Compound	Theory	Result
cubic lead titanate (100) covered by InGaP2 (001) [zincblende (100)]	r²SCAN+rVV10	shortest nearest-neighbour distance across the interface 1.88 Å
magnesium selenide (100) covered by NbAu2 (11-20)	r²SCAN+rVV10	shortest nearest-neighbour distance across the interface 2.74 Å; interface dipole (ID) 2.12 eV
α-W (100) covered by tantalum nitride (11-20) (P-62m), fit 3	r²SCAN+rVV10	shortest nearest-neighbour distance across the interface 1.98 Å
cobalt aluminate (100) covered by Gd2BiO2 (001)	r²SCAN+rVV10	shortest nearest-neighbour distance across the interface 2.24 Å; interface dipole (ID) -1.93 eV